Calculated properties

## P-3m1 Ta2C(01-11) on R-3m KBiS2(10-14)
r2SCAN+rVV10 results
remark: this method failed a lab check: work of separation
work of separation per unit area: 2.07 J m⁻²

## AgO4PtRh in Imma, no. 74, at 300 K
r2SCAN meta-GGA results
upper cut-off frequency enclosing 50% of the integrated spectral thermal conductivity κ(ω) for 100 nm grains: 141 1/cm
upper cut-off frequency enclosing 90% of the integrated spectral thermal conductivity κ(ω) for 100 nm grains: 303 1/cm

## TiRuPtZn in F-43m
r2SCAN meta-GGA results
formation energy per atom: -0.75 eV atom⁻¹

## NaInSe2 in R-3m
r2SCAN meta-GGA results
self-trapped hole level depth: 0.50 eV
self-trapping energy of the hole polaron: 0.02 eV

## Al4CRbScSe6 in F-43m, no. 216
r2SCAN+rVV10 results
net spin moment: 0.00 μ_B/atom

## ordered Hf0.5Zr0.5O2 in P21, no. 4
r2SCAN meta-GGA results
phonon thermal conductivity κph in the direction where it is highest, from the Boltzmann equation with r2SCAN at room temperature: 10.10 W/m-K

## Co3Lu2NiSi4 in C222, no. 21
PET-OMat-S (machine-learned potential) results
average volume per atom: 14.3 A^3/atom

## In2LaSn in P4/mmm, no. 123, Cd dopant on an In site (CdIn), 1 in 16
GGA-PBEsol results
electronic density of states near the Fermi level (within about 0.4 eV): 0.504 states/eV per atom

## C17H13Cl2NO4 in P-1
r2SCAN+rVV10 results
conduction-band effective mass: 9.30 m_0

## Al4Fe8Y in I4/mmm, no. 139
r2SCAN meta-GGA results
bare Drude plasma energy: 3.49 eV
lowest of the three principal unscreened plasma energies: 3.14 eV
lowest plasmon excitation energy: 16.60 eV
Q_LSP (−ε′/ε″) at 633 nm: 0.51
solar energy absorption of an opaque layer: 35 %
daylight transmission at 10 nm thickness: 26 %

## Cu3Mn in Pm-3m, no. 221
r2SCAN meta-GGA results
phonon free energy at 50 K: 30 meV/atom
phonon free energy at 100 K: 27 meV/atom
phonon free energy at 200 K: 9 meV/atom
phonon free energy at 298 K: -20 meV/atom
phonon free energy at 600 K: -152 meV/atom
phonon free energy at 1000 K: -386 meV/atom

## Pr4CuBr5 in C2/m
r2SCAN+rVV10 results
nearest-neighbour Pr–Cu distance: 2.82 Å
nearest-neighbour Pr–Br distance: 3.02 Å

## Al4Ni3Ru in P4/mmm, no. 123
r2SCAN meta-GGA results
orbital-resolved DOS at EF for Ni 3d (eV⁻¹ per Ni atom): 0.50
orbital-resolved DOS at EF for Ru 4d (eV⁻¹ per Ru atom): 0.53
orbital-resolved DOS at EF for Al 3p (eV⁻¹ per Al atom): 0.22

## Ba6Ni5O15 in R32, no. 155
r2SCAN+U results
frequency-pressure slope of the highest phonon mode: 4.7 cm-1/GPa
Gruneisen parameter of the highest phonon mode: 0.78
minimum mode Grüneisen parameter γ_min (ω ≥ 50 cm-1): 0.49
bulk modulus: 108 GPa

## BaMg3N4Ti in Cm, no. 8, Li dopant on a Mg site (LiMg), site 2a at 0.18 0 0.56
r2SCAN with HSE06 band edges results
number of unpaired electrons in the 0 charge state: 1
number of unpaired electrons in the -1 charge state: 0.00

## MoN3Sc in Cmcm, no. 63, on the lattice of YMoN3
GGA-PBEsol results
lowest ω_opt(Γ) (< 0 if imaginary): 78.91 1/cm

## CuPd2Sr6 in C2/m, no. 12
r2SCAN+rVV10 results
Re εr at 633 nm wavelength: -7.1
imaginary relative permittivity (2nk) at 633 nm: 6.7

## Fm-3m NiSi2(111) on P41212 TeO2(110)
r2SCAN+rVV10 with HSE06 band edges results
remark: this method failed a lab check: a barrier's change between two metals on one substrate
n-type barrier height: 1.76 eV
p-type barrier height: 2.36 eV

## Al2SnO5 in Cmcm
GGA-PBEsol results
bulk modulus: 176 GPa

## Ni2Si2Y in I4/mmm, no. 139
r2SCAN meta-GGA results
electronic density of states at the Fermi level N(EF): 0.58 per eV per atom

## C8H12ClN3O in P-1, no. 2
r2SCAN+rVV10 results
elastic constant C44: 7.2 GPa
elastic constant C55: 13.4 GPa
elastic constant C66: 5.4 GPa
elastic constant C14: 2.8 GPa
elastic constant C15: -6.0 GPa
elastic constant C16: -2.8 GPa

## Cr2Fe2Mn2Si5 in Ibam, no. 72, double counting: fixed, kelvin: 600
PBEsol+DMFT at 600 K with a fixed double counting results
magnetic-ion contribution to the states at the poorer edge of the DMFT gap (0 if there is no gap or a wide band sets it): 0.00 %

## Al3B4InO12 in R32, no. 155
r2SCAN meta-GGA results
indium phonon band centre: 143 1/cm
aluminum phonon band centre: 427 1/cm
boron phonon band centre: 918 1/cm
oxygen phonon band centre: 557 1/cm

## wurtzite cadmium(II) sulfide, S vacancy defect (VS), in the growth that favours it most
r2SCAN+rVV10 with HSE06 band edges results
remark: further charges may be stable
formation energy ΔEf with the Fermi level at the center of the bandgap: 1.24 eV